Computed values

formula & space group & system & method & remark & formation energy [eV] \\
\hline
FeIr$_{4}$ & I4/m & neutral V$_{\mathrm{Fe}}$, Fe-rich & r2SCAN & - & 1.98 \\
Ta$_{5}$Nb$_{3}$C$_{4}$ & Cm & neutral V$_{\mathrm{C}}$ (next to 3 Nb and 3 Ta), 36 atoms per supercell, pure elements as reference & PET-OMat-S (machine-learned potential) & - & 2.73 \\
LaTiAlGe$_{2}$ & I-4m2 & neutral Al$_{\mathrm{La}}$, 25 atoms per supercell, pure elements as reference & HSE06 & doubtful: it includes the strain energy of another functional's geometry & 4.00 \\
Ta3W5C3N5 & Pm & neutral C vacancy (next to 3 Ta and 2 W), 32-atom cell, from the pure elements & HSE06 & doubtful: it includes the strain energy of another functional's geometry & 0.66 \\
CaCu3S3 & R-3 & neutral S vacancy, 28-atom cell, from the pure elements & PBEsol & - & 1.93 \\
sodium strontium orthoborate & P2$_{1}$/c & neutral V$_{\mathrm{B}}$, 48 atoms per supercell, pure elements as reference & MACE-MPA-0 (machine-learned potential) & - & 8.49 \\
LaY$_{5}$Al$_{4}$ & P4/mmm & neutral V$_{\mathrm{Y}}$ (site 3 of 3), 40 atoms per supercell, pure elements as reference & HSE06 & doubtful: it includes the strain energy of another functional's geometry & 1.73 \\
InCoSb & F-43m & neutral V$_{\mathrm{In}}$, 24 atoms per supercell, pure elements as reference & LDA & doubtful: it includes the strain energy of another functional's geometry & 1.66 \\
LiH$_{2}$C$_{5}$O$_{4}$ & P-1 & neutral V$_{\mathrm{Li}}$, Li-rich & r2SCAN & - & 5.98 \\
Ta$_{2}$MoS$_{5}$Se & - & neutral V$_{\mathrm{Se}}$ in a sheet, 36 atoms per supercell, pure elements as reference & MACE-MPA-0 (machine-learned potential) & - & 2.02 \\
Cu$_{3}$InO$_{6}$ & Cmmm & neutral V$_{\mathrm{Cu}}$, under Cu-rich growth conditions, 2a site at x = 0, y = 0, z = 0 & r2SCAN & - & 3.53 \\
Sr3TiVO7 & I4mm & neutral Sr vacancy, site 2a at 0 0 0.36, Sr-rich & r2SCAN+U & - & 5.01 \\
La$_{3}$IrNi$_{2}$Sn$_{3}$ & P31m & neutral V$_{\mathrm{Sn}}$, 27 atoms per supercell, pure elements as reference & SevenNet-l3i5 (machine-learned potential) & - & 1.88 \\
Cd2ZnS2Se & P3m1 & neutral F interstitial, 24-atom cell, from the pure elements & WC & doubtful: it includes the strain energy of another functional's geometry & -1.76 \\
W$_{3}$MoS$_{5}$Te$_{3}$ & Pm & neutral V$_{\mathrm{S}}$ (site 2 of 5), 24 atoms per supercell, pure elements as reference & rVV10 & - & 3.51 \\
Ru3PtPd2Si3 & Pm & neutral Si-on-Pd antisite (3-fold site), 36-atom cell, from the pure elements & HSE06 & doubtful: it includes the strain energy of another functional's geometry & -0.35 \\
Mo$_{2}$NiRu & I4/mmm & neutral V$_{\mathrm{Ni}}$, Ni-rich & r2SCAN & - & 2.96 \\
Zr$_{3}$Nb$_{5}$C$_{4}$N$_{4}$ & P1 & neutral V$_{\mathrm{Zr}}$ (next to 4 C and 2 N), 32 atoms per supercell, pure elements as reference & r2SCAN & - & 5.20 \\
BaHfSi3O9 & P-6c2 & neutral O vacancy, site 6k at 0.42 0.28 0.25, O-rich & r2SCAN & - & 5.91 \\
SrIn$_{6}$Ga$_{2}$ & P4/mmm & neutral In$_{\mathrm{Sr}}$, 36 atoms per supercell, pure elements as reference & PBEsol & - & 2.12 \\
CaIn$_{2}$TiO$_{6}$ & R3 & neutral Ti$_{\mathrm{In}}$ (site 1 of 2), 40 atoms per supercell, pure elements as reference & PBEsol & - & -3.54 \\
zinc silicate phase II & - & neutral V$_{\mathrm{Si}}$, Si-rich & r2SCAN & - & 13.91 \\
Ga$_{4}$As$_{3}$P & P-43m & neutral V$_{\mathrm{P}}$, P-rich & r2SCAN & - & 4.04 \\
HfTi$_{2}$Te$_{6}$ & - & neutral Hf$_{\mathrm{Ti}}$ in a sheet, 36 atoms per supercell, pure elements as reference & r2SCAN & - & -0.45 \\